Calculated properties

triclinic LaNiO4 (No. 2) (+2% uniaxial strain parallel to [001]) was studied in DFT (PBEsol), where its lowest zone-center optical phonon frequency (negative if imaginary) equals 101.1 1/cm.
Within DFT (PBEsol), tetragonal Ba2Cu2CoO2S2 (No. 139) (pressure: 9 GPa) is found to have a lowest zone-center optical phonon frequency (negative if imaginary) of 89.41 1/cm.
Within r2SCAN meta-GGA, NaCu2VSe4 (P-42m) (on the lattice of AgCu2VSe4) is found to have a lowest zone-center optical phonon frequency (negative if imaginary) of 33.32 1/cm.
orthorhombic Ca4Bi6O13 (No. 38) (pressure: 5 GPa) was studied in MACE-MPA-0+D3(BJ) (machine-learned potential), where its lowest zone-center optical phonon frequency (negative if imaginary) equals 57.86 1/cm.
orthorhombic La5Sn2Ge (No. 55) was studied in PET-OMat-S (machine-learned potential), where its lowest zone-center optical phonon frequency (negative if imaginary) equals 42.67 1/cm.
Within DFT (PBEsol), rhombohedral Sr2BiSbO6 (No. 148) (pressure: 2 GPa) is found to have a lowest zone-center optical phonon frequency (negative if imaginary) of 72.26 1/cm, an average high-frequency dielectric constant of 5.107, a n∞ (orientational average) of 2.260 and a ne − no of -0.101.
Within DFT (PBEsol), monoclinic scandium(III) telluride (No. 11) is found to have a lowest zone-center optical phonon frequency (negative if imaginary) of 54.34 1/cm.
Within DFT (PBEsol), ZrNbV4 (F-43m) (+0.5% uniaxial strain along [111]) is found to have a lowest zone-center optical phonon frequency (negative if imaginary) of 172.0 1/cm.